Calculated properties

[DFT-LDA] orthorhombic ordered Si0.5Sn0.5 (Imm2): unit cell volume = 308.8 Å³, number of atoms in the cell = 12
[HSE06 hybrid DFT] monoclinic Ga4N3Sb (Pm): cell volume = 129.1 Å³, number of formula units Z = 1
[PET-OMat-S (machine-learned potential)] orthorhombic TiW (Cmmm): cell volume = 64.89 Å³, number of atoms in the cell = 4
[r2SCAN meta-GGA] beta-Si3N4 (P63/m): cell volume V (Z = 2) = 145.6 Å³
[DFT-LDA] Hg2Cd2Se3Te (P-4m2): unit cell volume = 232.5 Å³, number of formula units Z = 1, volume per atom = 29.06 Å³
[DFT (PBEsol)] monoclinic Si3N2P2 (P21/m): unit cell volume (Z = 2) = 199.8 Å³, volume per atom = 14.27 Å³
[PET-OMAD-S (machine-learned potential)] CaYTiPt2 (I-4m2): cell volume = 224.4 Å³, number of atoms in the cell = 10
[DFT (PBEsol)] tetragonal MgAs2O6 (P-421m): unit cell volume = 178.3 Å³, number of atoms in the cell = 18, volume per atom = 9.908 Å³
[r2SCAN meta-GGA] orthorhombic LiAgInTaTe4 (P222): unit-cell volume (Z = 1) = 273.2 Å³
[PET-MAD-S 1.6 (machine-learned potential)] IrSbS (Pmn21): conventional cell volume (6 atoms) = 117.0 Å³
[PET-OMat-S (machine-learned potential)] orthorhombic Nb2AlSiGe (Imm2): volume of the conventional unit cell = 162.5 Å³, number of formula units Z = 2, volume per atom = 16.25 Å³
[r2SCAN meta-GGA] rhombohedral bismuth chromite (R-3c) (remark: not the ground state): unit cell volume (hexagonal axes, 30 atoms) = 347.5 Å³, volume per atom = 11.58 Å³
[BLYP] SrMgPd2 (R-3m): unit cell volume (hexagonal axes) = 296.3 Å³, number of formula units Z = 3
[r²SCAN+rVV10] trigonal TiTeS (P3m1): volume of the conventional unit cell (Z = 1) = 70.29 Å³
[r2SCAN meta-GGA] monoclinic CsAg2VSe3S (C2): conventional cell volume (Z = 4) = 919.4 Å³
[DFT (PBE)] orthorhombic TiVB (Pnma): volume of the unit cell (12 atoms) = 141.1 Å³
[DFT-LDA] rhombohedral bismuth(III) telluride (R-3m): volume of the conventional unit cell (hexagonal axes, 15 atoms) = 488.6 Å³
[MACE-MPA-0 (machine-learned potential)] orthorhombic Mg4Sn3 (Immm): unit cell volume (Z = 2) = 333.8 Å³
[r2SCAN meta-GGA] tetragonal LaYMn2Si2 (P4mm): unit-cell volume = 124.7 Å³, number of atoms in the cell = 6
[HSE06 hybrid DFT] CoSiO4 (I-4): cell volume V = 211.1 Å³, number of formula units Z = 2, volume per atom = 17.59 Å³
[r2SCAN meta-GGA] orthorhombic TeSeO6 (Pnn2): unit cell volume = 186.3 Å³, number of formula units Z = 2
[r2SCAN meta-GGA] orthorhombic Eu2InSbO7 (Imma): cell volume (44 atoms) = 584.3 Å³
[r²SCAN+rVV10] orthorhombic silver(I) dicyanamide (Pnma): unit-cell volume = 329.3 Å³, number of atoms in the cell = 24
[HSE06 hybrid DFT] rhombohedral TaNb2Se3 (R32): volume of the unit cell (hexagonal axes, 18 atoms) = 311.3 Å³
[r²SCAN+rVV10] orthorhombic CsTl2Sn2Cl7 (Imm2): cell volume (24 atoms) = 810.0 Å³
[HSE06 hybrid DFT] K3NaSn4O6 (R3): unit-cell volume (hexagonal axes) = 856.0 Å³, number of formula units Z = 3
[r2SCAN meta-GGA] RbCu3TeSe (P3m1): volume of the unit cell (Z = 1) = 176.5 Å³, volume per atom = 29.42 Å³
[r2SCAN meta-GGA] monoclinic CdZnTe2 (Cm): cell volume = 507.9 Å³, number of formula units Z = 4
[r2SCAN meta-GGA] trigonal Ba3HfTi2O9 (P-3m1): cell volume (Z = 1) = 199.8 Å³
[HSE06 hybrid DFT] trigonal BaAlZn2Ga2 (P-3m1): volume of the unit cell = 132.1 Å³, number of atoms in the cell = 6
[PET-OMat-S (machine-learned potential)] monoclinic Mn2FePtNi8 (Cm): cell volume (Z = 2) = 280.4 Å³
[r2SCAN meta-GGA] tetragonal LuBi2O4Cl (P4/mmm): volume of the unit cell (8 atoms) = 131.8 Å³